Simulation summary

We ran DFT-r2SCAN on Al4Au2Sr3 (C2/m) and found that its unscreened Drude ħω_p is 4.17 eV, its minimum unscreened plasma energy over polarizations is 3.57 eV, its position of the lowest plasmon resonance is 11.21 eV, its plasmonic figure of merit −ε′/ε″ at 633 nm is 1.5, its percentage of solar radiation absorbed by an opaque slab is 34 % and its visible light transmission (VLT) through a 10 nm film is 53 %.